Calculated properties

r²SCAN run on Ca2MnN3 (P-1) finished: average vibrational frequency of the calcium atoms = 201 cm^-1, average vibrational frequency of the manganese atoms = 347 cm^-1, average vibrational frequency of the nitrogen atoms = 463 cm^-1
r²SCAN run on Sr5Ta4O15 (P-3c1, #165) finished: average vibrational frequency of the strontium atoms = 134 cm^-1, average vibrational frequency of the tantalum atoms = 186 cm^-1, average vibrational frequency of the oxygen atoms = 424 cm^-1
r²SCAN run on Zn8TeSe7 (F-43m, #216) finished: average vibrational frequency of the zinc atoms = 145 cm^-1, average vibrational frequency of the tellurium atoms = 128 cm^-1, average vibrational frequency of the selenium atoms = 158 cm^-1
r²SCAN run on L21 Co2HfAl finished: average vibrational frequency of the cobalt atoms = 205 cm^-1, average vibrational frequency of the hafnium atoms = 143 cm^-1, average vibrational frequency of the aluminum atoms = 297 cm^-1
r²SCAN run on KZn4(BO3)3 (P2/c, #13) finished: average vibrational frequency of the potassium atoms = 88 cm^-1, average vibrational frequency of the zinc atoms = 190 cm^-1, average vibrational frequency of the boron atoms = 896 cm^-1, average vibrational frequency of the oxygen atoms = 498 cm^-1
r2SCAN+U run on manganese hexafluorozirconate (R-3, #148) finished: average vibrational frequency of the manganese atoms = 206 cm^-1, average vibrational frequency of the zirconium atoms = 243 cm^-1, average vibrational frequency of the fluorine atoms = 264 cm^-1
r²SCAN run on CuAl (C2/m, #12) finished: average vibrational frequency of the copper atoms = 143 cm^-1, average vibrational frequency of the aluminum atoms = 273 cm^-1
r²SCAN run on triclinic CuWO4 (P-1) finished: average vibrational frequency of the copper atoms = 198 cm^-1, average vibrational frequency of the tungsten atoms = 193 cm^-1, average vibrational frequency of the oxygen atoms = 478 cm^-1
r2SCAN+U run on NiPdF6 (R-3, #148) finished: average vibrational frequency of the nickel atoms = 230 cm^-1, average vibrational frequency of the palladium atoms = 279 cm^-1, average vibrational frequency of the fluorine atoms = 336 cm^-1
r²SCAN run on Na2Er2B2TeO10 (P21/c) finished: average vibrational frequency of the sodium atoms = 168 cm^-1, average vibrational frequency of the erbium atoms = 144 cm^-1, average vibrational frequency of the boron atoms = 902 cm^-1, average vibrational frequency of the tellurium atoms = 263 cm^-1, average vibrational frequency of the oxygen atoms = 483 cm^-1
r²SCAN run on disodium tellurite (P2_1/c, #14) finished: average vibrational frequency of the sodium atoms = 184 cm^-1, average vibrational frequency of the tellurium atoms = 181 cm^-1, average vibrational frequency of the oxygen atoms = 385 cm^-1
r2SCAN+rVV10 run on NbP2S6 (P1, #1) finished: average vibrational frequency of the niobium atoms = 160 cm^-1, average vibrational frequency of the phosphorus atoms = 403 cm^-1, average vibrational frequency of the sulfur atoms = 245 cm^-1
r²SCAN run on Cu2ZnGeTe2S2 (Fmm2, #42) finished: average vibrational frequency of the copper atoms = 121 cm^-1, average vibrational frequency of the zinc atoms = 130 cm^-1, average vibrational frequency of the germanium atoms = 183 cm^-1, average vibrational frequency of the tellurium atoms = 122 cm^-1, average vibrational frequency of the sulfur atoms = 247 cm^-1
r²SCAN run on Sr3DyRhO6 (R-3c, #167) finished: average vibrational frequency of the strontium atoms = 145 cm^-1, average vibrational frequency of the dysprosium atoms = 155 cm^-1, average vibrational frequency of the rhodium atoms = 251 cm^-1, average vibrational frequency of the oxygen atoms = 389 cm^-1
r²SCAN run on rosiaite-type strontium metaantimonate finished: average vibrational frequency of the strontium atoms = 127 cm^-1, average vibrational frequency of the antimony atoms = 240 cm^-1, average vibrational frequency of the oxygen atoms = 465 cm^-1
r²SCAN run on TiSnO4 (I4_1md, #109) finished: average vibrational frequency of the titanium atoms = 274 cm^-1, average vibrational frequency of the tin atoms = 207 cm^-1, average vibrational frequency of the oxygen atoms = 449 cm^-1
r²SCAN run on tetragonal pentamolybdenum trisilicide finished: average vibrational frequency of the molybdenum atoms = 189 cm^-1, average vibrational frequency of the silicon atoms = 339 cm^-1
r²SCAN run on CuRuTeO6 (C2/c, #15) finished: mean phonon frequency = 361 cm^-1, Debye temperature from the mean phonon frequency = 692 K, maximum phonon gap width Δω_max = 12 cm^-1, ZPE = 67.1 meV atom⁻¹, specific heat at constant volume at 298 K = 0.439 J g⁻¹ K⁻¹
r²SCAN run on SrZn2O3 (Immm, #71) finished: average vibrational frequency of the strontium atoms = 128 cm^-1, average vibrational frequency of the zinc atoms = 187 cm^-1, average vibrational frequency of the oxygen atoms = 366 cm^-1
r²SCAN run on LaHfTaO6 (P-31c, #163) finished: average vibrational frequency of the lanthanum atoms = 114 cm^-1, average vibrational frequency of the hafnium atoms = 158 cm^-1, average vibrational frequency of the tantalum atoms = 175 cm^-1, average vibrational frequency of the oxygen atoms = 434 cm^-1
r2SCAN+U run on Sr2MnO3F (P4/nmm, #129) finished: average vibrational frequency of the strontium atoms = 142 cm^-1, average vibrational frequency of the manganese atoms = 298 cm^-1, average vibrational frequency of the oxygen atoms = 384 cm^-1, average vibrational frequency of the fluorine atoms = 183 cm^-1
r2SCAN+rVV10 run on protactinium pentachloride (C2/c, #15) finished: average vibrational frequency of the protactinium atoms = 114 cm^-1, average vibrational frequency of the chlorine atoms = 166 cm^-1
r²SCAN run on Ag2Cr3SbS8 (R-3m) finished: mean phonon frequency = 223 cm^-1, Debye temperature from the mean phonon frequency = 428 K, maximum phonon gap width Δω_max = 0 cm^-1, ZPE = 41.5 meV atom⁻¹, specific heat at constant volume at 298 K = 0.417 J g⁻¹ K⁻¹
r2SCAN+rVV10 run on MgGa2Te4 (I-4, #82) finished: average vibrational frequency of the magnesium atoms = 227 cm^-1, average vibrational frequency of the gallium atoms = 162 cm^-1, average vibrational frequency of the tellurium atoms = 103 cm^-1